Mo2La2O7 (space group Pnnm) | r2SCAN+U | elastic constant (C44) 59.8 GPa | elastic constant (C55) 66.3 GPa | elastic constant (C66) 41.8 GPa